Computed values

1. RaIF (P4/nmm): r²SCAN total magnetic moment 0.00 μB per formula unit
2. Y2O2(CN2) (Immm): r²SCAN total magnetic moment 0.00 μB per formula unit
3. Mn2Cd3Ga7 (C2/m): PBE total magnetic moment 0.00 μB per formula unit
4. Rb11Al10Si10 (I4/m): r2SCAN+rVV10 total magnetic moment 0.00 μB per formula unit
5. K2CdSnTeSeS2 (Cc): r2SCANh total magnetic moment 0.00 μB per formula unit
6. InPS4 (I-4): r²SCAN total magnetic moment 0.00 μB per formula unit
7. LiTlS2 (Pna21): r2SCANh total magnetic moment 0.00 μB per formula unit
8. Li2Sr5O5 (R3m): r²SCAN total magnetic moment 0.00 μB per formula unit
9. lanthanum iron oxide (LaFeO3) (R-3c): SOGGA (remark: other calculations of this phase find no net moment) total magnetic moment 2.87 μB per formula unit
10. Na6MgCl8 Suzuki phase: r²SCAN total magnetic moment 0.00 μB per formula unit
11. Li2Pd5H3 (I4/mmm): r²SCAN total magnetic moment 0.00 μB per formula unit
12. EuZnBi (P63/mmc): HSE06 (remark: another spin order may be lower) total magnetic moment 7.24 μB per formula unit
13. Cu2O(SO4) (C2/m): r2SCAN+D3 (remark: in its own antiferromagnetic order) total magnetic moment 0.00 μB per formula unit
14. Sr-gehlenite (Sr2Al2SiO7) (Cmm2): r²SCAN total magnetic moment 0.00 μB per formula unit
15. NbTeSeI2 (C2/m): r2SCAN+D4 total magnetic moment 0.00 μB per formula unit
16. LaHI2 (P63/mmc): r2SCAN+rVV10 total magnetic moment 0.00 μB per formula unit
17. CdBeS2 (Pna21): r²SCAN total magnetic moment 0.00 μB per formula unit
18. Ba2BiO3I (P3m1): r2SCANh total magnetic moment 0.00 μB per formula unit
19. K2CdO2 (Pbcn): HSE06 total magnetic moment 0.00 μB per formula unit
20. ZnInHfN3 (Pm): r²SCAN (remark: the magnetic order is undecided) total magnetic moment 0.03 μB per formula unit
21. SrNiHf2O6 (Pmn21): r2SCAN+U (remark: the magnetic order is undecided) total magnetic moment 0.00 μB per formula unit
22. NaBaAlWO6 (F-43m): r²SCAN total magnetic moment 0.00 μB per formula unit
23. SrCo(TeO3)2 (P21): r2SCAN+U total magnetic moment 0.00 μB per formula unit
24. LiTlI4 (I-4): r2SCAN+rVV10 total magnetic moment 0.00 μB per formula unit